Calculated properties

tetragonal Pb3O4, +2% biaxial strain in the (100) plane by r2SCAN meta-GGA -> E_strained − E_unstrained 1.974 meV per atom, average in-plane normal stress (+ tensile, − compressive) 0.863 GPa
C19H15O2P [P-1, triclinic] by r²SCAN+rVV10 -> ⟨V_Bader⟩(C) 10.9 Å3, ⟨V_Bader⟩(H) 6.4 Å3, ⟨V_Bader⟩(P) 16.3 Å3, ⟨V_Bader⟩(O) 16.6 Å3
MnNbO4 [C2/m], at 300 K by r²SCAN+U -> third-order force as a percentage of the second-order force for classical thermal displacements 15, percent of heat-carrying phonon scattering due to four-phonon processes 5, percentage of lattice thermal conductivity from wave-like tunnelling 6
fcc Cu(111) deposited on orthorhombic Ca3VN3(010) by r²SCAN+rVV10 (remark: this method failed a lab check: work of separation) -> ideal work of separation 1.25 J/m^2
KNb13O33 [C2/m] by r2SCAN meta-GGA -> potassium 3p occupation number per atom 6.0, DOS-weighted average of E − E_VBM over occupied K 3p states -11.72 eV, niobium 4d occupation number per atom 2.5, DOS-weighted average of E − E_VBM over occupied Nb 4d states -3.87 eV, oxygen 2p occupation number per atom 4.8, DOS-weighted average of E − E_VBM over occupied O 2p states -2.59 eV
Ru2ZnB2 [Cmmm, orthorhombic] by r2SCAN meta-GGA -> ΔEf -0.22 eV per atom
MgTi2Co2Ir2Al [P-4m2, tetragonal] by r2SCAN meta-GGA -> ρλ product along the least favorable axis 19.7 ×10⁻¹⁶ Ω m²
PbAs2Se4 [R-3m, rhombohedral] by r²SCAN+rVV10 -> E(VB) − E(VB−1) 0.19 eV
Sn(100) on Si3N4(10−10) (α-silicon nitride structure) by r²SCAN+rVV10 -> interfacial separation 2.40 Å
Cd2SnGeP4 [I-4], Sn vacancy, in the growth that favours it most by r²SCAN with HSE06 band edges (remark: further charges may be stable) -> formation energy E_f of the defect with charge -4 for a Fermi level at the top of the valence band 8.22 eV
TmAgGe [P-62m, hexagonal] by r2SCAN meta-GGA -> solar absorptivity of the opaque material 50 %, visible light transmittance of a 10 nm film 24 %, spectral width of the hyperbolic regime 0.00 eV, absorptive part ε2 of the interband dielectric function averaged from 800 to 2500 nm 18
BiMnO(AsO4) [P-1, triclinic], at 300 K by r²SCAN+U -> third-order force as a percentage of the second-order force for classical thermal displacements 16, percent of heat-carrying phonon scattering due to four-phonon processes 7, percentage of lattice thermal conductivity from wave-like tunnelling 9
RbKIn2Cl4 [P2/m, monoclinic] by r²SCAN+rVV10 -> volume per atom 32.3 Å³ per atom
lacunar spinel AlMo4S8 (311) [F-43m, cubic], Mo (out of AlMo) termination above 2 S and Mo, from the bulk band edges by r2SCAN meta-GGA -> surface ionization energy 4.15 eV
MgAg2Zn2Ga2 [C2/m, monoclinic] by r2SCAN meta-GGA -> λ_dip (reflectance) 480 nm, minimum reflectance of the dip 73 %
Au5Zn4Bi [P4/mmm, tetragonal] by r2SCAN meta-GGA -> avg. Bader charge (Au) -0.58 e, avg. Bader charge (Zn) 0.64 e, avg. Bader charge (Bi) 0.36 e